Computed values

| Compound | Symmetry | Functional | Cell volume per atom [Å³ per atom] |
|---|---|---|---|
| BeZn2S3 | P3m1 | PBEsol | 17.6 |